Calculated properties

| Compound | Symmetry | Theory | Calculated energy band gap [eV] |
|---|---|---|---|
| Cs2KYBr6 | P21/c | HSE06 | 5.75 |